Computed values

Compound & Space group & Functional & Remark & Result \\
\hline
SrZn$_2$As$_2$ & #164 & r2SCAN with spin–orbit coupling & The undoped crystal's own electrons and holes change the coefficient by 10 μV/K or more up to 10¹⁹ per cm³ at 900 K, and the second set's often at heavier doping and lower temperature too. Those values hang on the gap, and on giving electrons and holes the same relaxation time. r2SCAN usually makes a gap too narrow. HSE06 gives these bands a gap of 1.05 eV & intrinsic S$_{aa}$(300 K) -522 uV/K; intrinsic S$_{aa}$(600 K) -352 uV/K; intrinsic S$_{aa}$(900 K) -271 uV/K; S$_c$ (undoped, 300 K) 1161 uV/K; S$_c$ (undoped, 600 K) 727 uV/K; S$_c$ (undoped, 900 K) 532 uV/K \\
Bi2Te2Se & P21/m & HSE06 with spin–orbit coupling & - & thermoelectric power of the undoped crystal at room temperature -168 uV/K; thermoelectric power of the undoped crystal at 600 K -141 uV/K; thermoelectric power of the undoped crystal at 900 K -139 uV/K \\